Simulation summary

Formula, Space group, Theory, Distance to the convex hull [meV atom⁻¹], Cohesion energy [eV/atom], N(EF) [per eV per atom], Bare electronic specific heat coefficient γ [mJ/(mol K²)], Density [g/cm³]
SrPd9Ga2, I41/amd, r2SCAN, 0.0, 4.22, 0.41, 11.4, 9.84
ScFe3B4, Cmcm, r2SCAN, 205, 5.66, 0.29, 5.44, 5.93